Computed values

Si₂Se [Cmcm], temperature: 300 K
functional: r²SCAN+rVV10
frequency ω at which the normalized cumulative κL reaches 50%: 87 cm-1
frequency ω at which the normalized cumulative κL reaches 90%: 186 cm-1

SrMgSbF [P4/nmm], temperature: 300 K
functional: r2SCAN
frequency ω at which the normalized cumulative κL reaches 50%: 54 cm-1
frequency ω at which the normalized cumulative κL reaches 90%: 211 cm-1

Ca3Al2N4 [C2/c], at 600 K
functional: r2SCAN
frequency ω at which the normalized cumulative κL reaches 50%: 85 cm-1
frequency ω at which the normalized cumulative κL reaches 90%: 396 cm-1

Pb₂CdTeO₆ [C2/c], temperature: 300 K
functional: r2SCAN
frequency ω at which the normalized cumulative κL reaches 50%: 35 cm-1
frequency ω at which the normalized cumulative κL reaches 90%: 242 cm-1

NaBa₂AgO₄ [P4/mmm], temperature: 600 K
functional: r2SCAN
frequency ω at which the normalized cumulative κL reaches 50%: 68 cm-1
frequency ω at which the normalized cumulative κL reaches 90%: 265 cm-1

Ca₂AlSbO₆ [P2₁/c], temperature: 600 K
functional: r2SCAN
frequency ω at which the normalized cumulative κL reaches 50%: 89 cm-1
frequency ω at which the normalized cumulative κL reaches 90%: 379 cm-1

CmTeCl [P4/nmm], temperature: 300 K
functional: r²SCAN+rVV10
frequency ω at which the normalized cumulative κL reaches 50%: 58 cm-1
frequency ω at which the normalized cumulative κL reaches 90%: 196 cm-1

ferroelectric orthorhombic HfO₂, temperature: 300 K
functional: r2SCAN
frequency ω at which the normalized cumulative κL reaches 50%: 69 cm-1
frequency ω at which the normalized cumulative κL reaches 90%: 227 cm-1

K2Cu2ThS4 [C2/m], at 300 K
functional: r2SCAN
frequency ω at which the normalized cumulative κL reaches 50%: 42 cm-1
frequency ω at which the normalized cumulative κL reaches 90%: 83 cm-1

CdZn2Te3 [Cc], at 300 K
functional: r²SCAN+rVV10
frequency ω at which the normalized cumulative κL reaches 50%: 26 cm-1
frequency ω at which the normalized cumulative κL reaches 90%: 72 cm-1

Li2SrGeS4 [I-42m], at 300 K
functional: r2SCAN
frequency ω at which the normalized cumulative κL reaches 50%: 62 cm-1
frequency ω at which the normalized cumulative κL reaches 90%: 175 cm-1

GeSbTe₃ [R3̄], temperature: 600 K
functional: r²SCAN+rVV10
frequency ω at which the normalized cumulative κL reaches 50%: 25 cm-1
frequency ω at which the normalized cumulative κL reaches 90%: 59 cm-1

RuO₂F [Pnna], temperature: 300 K
functional: r2SCAN
frequency ω at which the normalized cumulative κL reaches 50%: 61 cm-1
frequency ω at which the normalized cumulative κL reaches 90%: 166 cm-1

DyMoO4F [P21/c], at 600 K
functional: r2SCAN
frequency ω at which the normalized cumulative κL reaches 50%: 48 cm-1
frequency ω at which the normalized cumulative κL reaches 90%: 762 cm-1

suzukiite (BaVSi₂O₇), temperature: 300 K
functional: r²SCAN+U
frequency ω at which the normalized cumulative κL reaches 50%: 68 cm-1
frequency ω at which the normalized cumulative κL reaches 90%: 339 cm-1

GeSi [C2/m], at 600 K
functional: r2SCAN
frequency ω at which the normalized cumulative κL reaches 50%: 54 cm-1
frequency ω at which the normalized cumulative κL reaches 90%: 118 cm-1

Sr₂InRuO₆ [P2₁/c], temperature: 300 K
functional: r2SCAN
frequency ω at which the normalized cumulative κL reaches 50%: 62 cm-1
frequency ω at which the normalized cumulative κL reaches 90%: 201 cm-1

NaReO4 [I41/a], at 300 K
functional: r2SCAN
frequency ω at which the normalized cumulative κL reaches 50%: 45 cm-1

ZrGe2 [Cmcm], at 600 K
functional: r2SCAN
frequency ω at which the normalized cumulative κL reaches 50%: 113 cm-1
frequency ω at which the normalized cumulative κL reaches 90%: 171 cm-1

LiMgAlH₆ [P321], temperature: 300 K
functional: r2SCAN
frequency ω at which the normalized cumulative κL reaches 50%: 92 cm-1
frequency ω at which the normalized cumulative κL reaches 90%: 163 cm-1

BaAgAuGeSe4 [C2], at 300 K
functional: r²SCAN+rVV10
frequency ω at which the normalized cumulative κL reaches 50%: 24 cm-1
frequency ω at which the normalized cumulative κL reaches 90%: 72 cm-1

B20 MnGe, temperature: 600 K
functional: r2SCAN
frequency ω at which the normalized cumulative κL reaches 50%: 55 cm-1
frequency ω at which the normalized cumulative κL reaches 90%: 133 cm-1

RuIrF₆ [R3̄], temperature: 600 K
functional: r2SCAN
frequency ω at which the normalized cumulative κL reaches 50%: 67 cm-1
frequency ω at which the normalized cumulative κL reaches 90%: 151 cm-1

Ge3Si2O(PO4)6 [P-31c], at 300 K
functional: r2SCAN
frequency ω at which the normalized cumulative κL reaches 50%: 60 cm-1
frequency ω at which the normalized cumulative κL reaches 90%: 226 cm-1

Sr₅Mn₅O₁₃ [P4/m], temperature: 600 K
functional: r²SCAN+U
frequency ω at which the normalized cumulative κL reaches 50%: 69 cm-1
frequency ω at which the normalized cumulative κL reaches 90%: 305 cm-1

collinsite (Ca₂Mg(PO₄)₂·2H₂O), temperature: 600 K
functional: r2SCAN
frequency ω at which the normalized cumulative κL reaches 50%: 87 cm-1
frequency ω at which the normalized cumulative κL reaches 90%: 273 cm-1

Cu₂CdO₄ [I4₁/a], temperature: 600 K
functional: r2SCAN
frequency ω at which the normalized cumulative κL reaches 50%: 64 cm-1
frequency ω at which the normalized cumulative κL reaches 90%: 197 cm-1

Gd₇O₁₂ [R3̄], temperature: 600 K
functional: r2SCAN
frequency ω at which the normalized cumulative κL reaches 50%: 50 cm-1
frequency ω at which the normalized cumulative κL reaches 90%: 128 cm-1

BaBiO2Cl [Cmcm], at 300 K
functional: r2SCAN
frequency ω at which the normalized cumulative κL reaches 50%: 48 cm-1
frequency ω at which the normalized cumulative κL reaches 90%: 320 cm-1

CsHoCoSe3 [Cmcm], at 300 K
functional: r²SCAN+rVV10
frequency ω at which the normalized cumulative κL reaches 50%: 42 cm-1
frequency ω at which the normalized cumulative κL reaches 90%: 100 cm-1

InAl₂Sb₃ [Cc], temperature: 600 K
functional: r²SCAN+rVV10
frequency ω at which the normalized cumulative κL reaches 50%: 30 cm-1
frequency ω at which the normalized cumulative κL reaches 90%: 81 cm-1

Y₂Ag₂Se₃S [Cm], temperature: 300 K
functional: r2SCAN
frequency ω at which the normalized cumulative κL reaches 50%: 31 cm-1
frequency ω at which the normalized cumulative κL reaches 90%: 123 cm-1